Simulation summary

Cd2PSb3Sn2 [C2, no. 5] by r2SCAN+rVV10 => vibrational entropy (50 K) 65.6 J/(mol K), vibrational entropy (100 K) 146.4 J/(mol K), vibrational entropy (200 K) 260.8 J/(mol K), vibrational entropy (298 K) 335.2 J/(mol K), vibrational entropy (600 K) 471.2 J/(mol K), vibrational entropy (1000 K) 572.0 J/(mol K)
strontium magnesium pyrophosphate (SrMgP2O7) [P21/c, no. 14] by r2SCAN => vibrational entropy (50 K) 12 J/(mol K), vibrational entropy (100 K) 46 J/(mol K), vibrational entropy (200 K) 121 J/(mol K), vibrational entropy (298 K) 184 J/(mol K), vibrational entropy (600 K) 331 J/(mol K), vibrational entropy (1000 K) 459 J/(mol K)
NiC6N2H4Br2 [Pmc21, no. 26] by r2SCAN+rVV10 => vibrational entropy (50 K) 32 J/(mol K), vibrational entropy (100 K) 84 J/(mol K), vibrational entropy (200 K) 171 J/(mol K), vibrational entropy (298 K) 237 J/(mol K), vibrational entropy (600 K) 394 J/(mol K), vibrational entropy (1000 K) 542 J/(mol K)
potassium fluorotitanate (K2TiF6) [P-3m1, no. 164] by r2SCAN => vibrational entropy (50 K) 27.9 J/(mol K), vibrational entropy (100 K) 87.3 J/(mol K), vibrational entropy (200 K) 185.4 J/(mol K), vibrational entropy (298 K) 257.4 J/(mol K), vibrational entropy (600 K) 400.5 J/(mol K), vibrational entropy (1000 K) 512.1 J/(mol K)
full-Heusler HfNi2Sn [Fm-3m, no. 225] by r2SCAN => vibrational entropy (50 K) 19.6 J/(mol K), vibrational entropy (100 K) 59.6 J/(mol K), vibrational entropy (200 K) 118.8 J/(mol K), vibrational entropy (298 K) 156.4 J/(mol K), vibrational entropy (600 K) 224.8 J/(mol K), vibrational entropy (1000 K) 275.6 J/(mol K)
Ca2NSbSr [P4/mmm, no. 123] by r2SCAN => vibrational entropy (50 K) 19.0 J/(mol K), vibrational entropy (100 K) 59.0 J/(mol K), vibrational entropy (200 K) 123.0 J/(mol K), vibrational entropy (298 K) 167.5 J/(mol K), vibrational entropy (600 K) 250.5 J/(mol K), vibrational entropy (1000 K) 313.5 J/(mol K)
Cs2O2Se2U [C2/m, no. 12] by r2SCAN+rVV10 => vibrational entropy (50 K) 53.9 J/(mol K), vibrational entropy (100 K) 123.2 J/(mol K), vibrational entropy (200 K) 217.0 J/(mol K), vibrational entropy (298 K) 277.9 J/(mol K), vibrational entropy (600 K) 392.7 J/(mol K), vibrational entropy (1000 K) 480.2 J/(mol K)
CaO4Sr3 [Cmmm, no. 65] by r2SCAN => vibrational entropy (50 K) 11.2 J/(mol K), vibrational entropy (100 K) 52.8 J/(mol K), vibrational entropy (200 K) 140.0 J/(mol K), vibrational entropy (298 K) 206.4 J/(mol K), vibrational entropy (600 K) 336.8 J/(mol K), vibrational entropy (1000 K) 436.8 J/(mol K)
B6Co21Sn2 [Fm-3m, no. 225] by r2SCAN => vibrational entropy (50 K) 38 J/(mol K), vibrational entropy (100 K) 177 J/(mol K), vibrational entropy (200 K) 476 J/(mol K), vibrational entropy (298 K) 708 J/(mol K), vibrational entropy (600 K) 1172 J/(mol K), vibrational entropy (1000 K) 1531 J/(mol K)
CuMgO8S2 [P21/c, no. 14] by r2SCAN => vibrational entropy (50 K) 12 J/(mol K), vibrational entropy (100 K) 48 J/(mol K), vibrational entropy (200 K) 126 J/(mol K), vibrational entropy (298 K) 193 J/(mol K), vibrational entropy (600 K) 352 J/(mol K), vibrational entropy (1000 K) 490 J/(mol K)
monoclinic europia (Eu2O3) by r2SCAN => vibrational entropy (50 K) 12.5 J/(mol K), vibrational entropy (100 K) 38.5 J/(mol K), vibrational entropy (200 K) 89.0 J/(mol K), vibrational entropy (298 K) 129.0 J/(mol K), vibrational entropy (600 K) 209.0 J/(mol K), vibrational entropy (1000 K) 271.0 J/(mol K) [measured: standard entropy 146 J/(mol K) (monoclinic, 298 K)]
CuK2NbS4 [Fddd, no. 70] by r2SCAN+rVV10 => vibrational entropy (50 K) 40.0 J/(mol K), vibrational entropy (100 K) 107.2 J/(mol K), vibrational entropy (200 K) 208.8 J/(mol K), vibrational entropy (298 K) 279.2 J/(mol K), vibrational entropy (600 K) 412.0 J/(mol K), vibrational entropy (1000 K) 512.0 J/(mol K)
Cu(HSeO3)2·2H2O [P21/c, no. 14] by r2SCAN+rVV10 => vibrational entropy (50 K) 24 J/(mol K), vibrational entropy (100 K) 78 J/(mol K), vibrational entropy (200 K) 184 J/(mol K), vibrational entropy (298 K) 272 J/(mol K), vibrational entropy (600 K) 473 J/(mol K), vibrational entropy (1000 K) 648 J/(mol K)
BiS2 [C2/m] by r2SCAN+rVV10 => vibrational entropy (50 K) 19.5 J/(mol K), vibrational entropy (100 K) 45.3 J/(mol K), vibrational entropy (200 K) 84.9 J/(mol K), vibrational entropy (298 K) 111.6 J/(mol K), vibrational entropy (600 K) 162.0 J/(mol K), vibrational entropy (1000 K) 199.8 J/(mol K)
Ag3CuF7 [Cm, no. 8] by r2SCAN => vibrational entropy (50 K) 48 J/(mol K), vibrational entropy (100 K) 125 J/(mol K), vibrational entropy (200 K) 255 J/(mol K), vibrational entropy (298 K) 349 J/(mol K), vibrational entropy (600 K) 529 J/(mol K), vibrational entropy (1000 K) 667 J/(mol K)
Tb2OSeF2 [P63/m] by r2SCAN => vibrational entropy (50 K) 13.2 J/(mol K), vibrational entropy (100 K) 47.4 J/(mol K), vibrational entropy (200 K) 112.8 J/(mol K), vibrational entropy (298 K) 162.6 J/(mol K), vibrational entropy (600 K) 259.8 J/(mol K), vibrational entropy (1000 K) 334.8 J/(mol K)